DFT results

compound; symmetry; system; theory; result; expt.
dolomite-type MgSrC2O6; -; (0001) biaxial strain, ε = -2%; DFT-r2SCAN; "lattice parameter a 4.814 Å; unit-cell parameter c 16.87 Å; theoretical density 3.412 g/cm3; mean nearest-neighbour (NN) spacing 1.484 Å; shortest Sr–X distance (X in the first shell) 2.527 Å; longest Sr bond length in the first coordination shell 2.527 Å"; -
PbFe13Pr6; I4/mcm; -; DFT-r2SCAN; formation energy per atom -0.07 eV/atom; -
K4ScPa3Te8; R-3m; -; r2SCAN+rVV10; magnetic moment per atom 0.00 μ_B/atom; -
PbHfS3; Pnma; -; DFT-r2SCAN; "Pugh ratio (K/G) 1.56; longitudinal acoustic velocity 3.01 km/s; sound velocity vT (shear mode) 1.77 km/s; mean sound speed 1.96 km/s; T_Debye 202 K; minimum lattice contribution to the thermal conductivity 0.43 W/mK"; -
V2AlO4; P2/m; -; DFT-r2SCAN; bulk modulus K 154 GPa; -
Ta2CrZn2O8; C2/c; -; r2SCAN+U; "electron effective mass along the b axis 2.7 m0; electron mass parallel to the c-axis 3.7 m0; electron effective mass along a 12 m0"; -
1T-GeS2; P-3m1; -; DFT-r2SCAN; "e-ph coupling parameter for 0.1 doped holes per atom using the r²SCAN functional 0.83; ω_log (r2SCAN, 0.1 holes/atom) 9.9 meV; r2SCAN superconducting transition temperature from anisotropic theory with 0.1 holes per atom 5.5 K; SC transition temperature (r2SCAN, hole-doped, 0.1 h⁺/atom) 5.3 K"; -
Ti3AlMg2S8; R-3m; -; DFT-r2SCAN; magnetic moment on the aluminum atom 0.04 μB; -
WNi6Ir; Fmmm; -; DFT-r2SCAN; "L* 85; CIELAB red-green coordinate a* -1; b* 2; CIE 1976 a,b chroma 2"; -
K2EuGeSe5; P21/c; -; B3LYP; theoretical minimum vertical gap between the valence and conduction bands 2.00 eV; band gap 1.84 eV (monoclinic)
FeCr2N; P63/mmc; -; DFT-r2SCAN; "mean density of states in a window of roughly ±0.2 eV centred on EF 0.937 states/eV per atom; shear modulus (VRH average) 133.6 GPa; Young's modulus (Voigt–Reuss–Hill average) 348.8 GPa; c11 500.2 GPa; c12 160.8 GPa; c13 201.5 GPa"; -
Na2WO4 (disodium tungstate); I-42m; -; HSE12; theoretical smallest direct gap 6.918 eV; -